{"compound": "ordered K0.5Na0.5MgBi", "space_group": "P4mm", "system": "neutral Mg on the Na site, simulation box of 24 atoms", "method": "PBEsol", "remark": "doubtful", "M_tot per cell [Bohr magnetons]": 0.089, "maximum site-projected spin moment [Bohr magnetons]": 0.027}
{"compound": "LiOH", "space_group": "P4/nmm", "system": "neutral H vacancy, simulation box of 24 atoms", "method": "rVV10", "M_tot per cell [Bohr magnetons]": 1, "maximum site-projected spin moment [Bohr magnetons]": 0.746}
{"compound": "MnScF5", "space_group": "C2/c", "system": "In replacing Mn, on 1 of 4 sublattice sites", "method": "LDA", "M_tot per cell [Bohr magnetons]": 16, "maximum site-projected spin moment [Bohr magnetons]": 4.862}
{"compound": "beta-HgS", "space_group": "F-43m", "system": "Rh substituting for Hg, 1 in 16", "method": "LDA", "remark": "doubtful: the moment doesn't fit the electron count, so bands are partly filled on this k-mesh", "M_tot per cell [Bohr magnetons]": 2.028, "maximum site-projected spin moment [Bohr magnetons]": 1.155}
{"compound": "PdMnTe", "space_group": "R3m", "system": "vanadium replacing Mn, on 1 of 8 sublattice sites", "method": "HSE06", "M_tot per cell [Bohr magnetons]": 2.037, "maximum site-projected spin moment [Bohr magnetons]": 4.538}
{"compound": "K3BAs2", "space_group": "C2/c", "system": "S replacing As, on 1 of 8 sublattice sites", "method": "r²SCAN+D3(BJ)-ATM", "M_tot per cell [Bohr magnetons]": 1, "maximum site-projected spin moment [Bohr magnetons]": 0.216}
{"compound": "MgSO4", "space_group": "Pmn2_1", "system": "Ag replacing Mg, on 1 of 4 sublattice sites", "method": "HLE17", "M_tot per cell [Bohr magnetons]": 0.999, "maximum site-projected spin moment [Bohr magnetons]": 0.403}
{"compound": "Ni4CeMg", "space_group": "F-43m", "system": "Fe replacing Ni, on 1 of 32 sublattice sites", "method": "r2SCAN", "remark": "doubtful: the moment doesn't fit the electron count, so bands are partly filled on this k-mesh", "M_tot per cell [Bohr magnetons]": 3.334, "maximum site-projected spin moment [Bohr magnetons]": 2.805}
{"compound": "rock-salt MgSe", "space_group": "Fm-3m", "system": "Cr replacing Mg, on 1 of 16 sublattice sites", "method": "PBEsol", "M_tot per cell [Bohr magnetons]": 4.002, "maximum site-projected spin moment [Bohr magnetons]": 3.560}
{"compound": "NiUBa2O6", "space_group": "Fm-3m", "system": "Cl replacing O, on 1 of 18 sublattice sites", "method": "PBEsol", "M_tot per cell [Bohr magnetons]": 7, "maximum site-projected spin moment [Bohr magnetons]": 1.470}
{"compound": "Ni3Ba2NaO6", "space_group": "Fmmm", "system": "neutral Na self-interstitial, simulation box of 24 atoms", "method": "PBEsol+SOC", "M_tot per cell [Bohr magnetons]": 0.987, "maximum site-projected spin moment [Bohr magnetons]": 0.191, "max. abs. orbital moment on a single atom [Bohr magnetons]": 0.032}
{"compound": "AlGa5N6", "space_group": "Pmm2", "system": "neutral N vacancy (site 4 of 4), simulation box of 48 atoms", "method": "PBEsol", "remark": "doubtful: the moment doesn't fit the electron count, so bands are partly filled on this k-mesh", "M_tot per cell [Bohr magnetons]": 0.769, "maximum site-projected spin moment [Bohr magnetons]": 0.037}
{"compound": "ZnCaRb2F6", "space_group": "Fm-3m", "system": "neutral F vacancy, simulation box of 40 atoms", "method": "r²SCAN+rVV10", "M_tot per cell [Bohr magnetons]": 1, "maximum site-projected spin moment [Bohr magnetons]": 0.109}
{"compound": "CaBa2S3", "space_group": "P-3m1", "system": "As replacing S (next to 3 Ba and 3 Ca), on 1 of 12 sublattice sites", "method": "LDA", "M_tot per cell [Bohr magnetons]": 1, "maximum site-projected spin moment [Bohr magnetons]": 0.551}
{"compound": "Chevrel phase Mo6CeS8", "system": "Nb replacing Mo, on 1 of 12 sublattice sites", "method": "PBEsol+SOC", "remark": "doubtful", "M_tot per cell [Bohr magnetons]": 0.133, "maximum site-projected spin moment [Bohr magnetons]": 0.125, "max. abs. orbital moment on a single atom [Bohr magnetons]": 0.106}
{"compound": "CsKSeF6", "space_group": "P312", "system": "neutral Se interstitial, 27-atom cell", "method": "LDA", "M_tot per cell [Bohr magnetons]": 2, "maximum site-projected spin moment [Bohr magnetons]": 1.035}